{"formula": "Ni5SiAs3", "sg": "C2/c", "xc": "PBE", "cell volume V (Z = 4) [Å³]": 493.9}
{"formula": "ZrMnFe", "sg": "Amm2", "xc": "r2SCAN", "unit cell volume [Å³]": 375.1, "number of atoms in the cell": 24}
{"formula": "Sr2IrRuFe2Si4", "sg": "C222", "xc": "r²SCAN+rVV10", "cell volume V (20 atoms) [Å³]": 348.0, "volume per atom [Å³]": 17.40}
{"formula": "Pt5Ru", "sg": "Cmmm", "xc": "BEEF-vdW", "cell volume V (12 atoms) [Å³]": 186.9}
{"formula": "Ti3Hf2Nb3Si8", "sg": "Pmm2", "xc": "PBE", "cell volume (16 atoms) [Å³]": 254.7, "volume per atom [Å³]": 15.92}
{"formula": "LaRhAu2", "sg": "P4/mmm", "xc": "r2SCAN", "cell volume [Å³]": 79.32, "number of atoms in the cell": 4}
{"formula": "WPbSi2O8", "sg": "Pmmm", "xc": "PBE", "unit-cell volume [Å³]": 131.1, "number of atoms in the cell": 12}
{"formula": "Mg6Zn5", "sg": "C2/m", "xc": "r2SCAN", "unit cell volume [Å³]": 406.6, "number of atoms in the cell": 22}
{"formula": "BaZnOS", "sg": "Cmcm", "xc": "r2SCAN", "volume of the unit cell [Å³]": 312.5, "number of atoms in the cell": 16, "volume per atom [Å³]": 19.53}
{"formula": "Mo2C", "sg": "P-31m", "xc": "r2SCAN", "unit cell volume (9 atoms) [Å³]": 112.0}
{"formula": "ScTa2Fe3", "sg": "P4/mmm", "xc": "HSE06", "remark": "doubtful", "unit cell volume [Å³]": 97.80, "number of atoms in the cell": 6}
{"formula": "RbAgTe", "sg": "P2_13", "xc": "vdW-DF-cx", "unit-cell volume [Å³]": 419.6, "number of formula units Z": 4}
{"formula": "LaNiZnN", "sg": "P4/nmm", "xc": "r2SCAN", "cell volume V (Z = 2) [Å³]": 129.0}
{"formula": "CrF2", "sg": "P2_1/c", "xc": "PBE0", "unit cell volume [Å³]": 80.10, "number of atoms in the cell": 6}
{"formula": "La3FeAl2O9", "sg": "Cmmm", "xc": "PBEsol", "remark": "doubtful", "unit cell volume (Z = 2) [Å³]": 322.6, "volume per atom [Å³]": 10.75}
{"formula": "Cs3AgTe", "sg": "P6_3/m", "xc": "LDA", "conventional cell volume (10 atoms) [Å³]": 435.3, "volume per atom [Å³]": 43.53}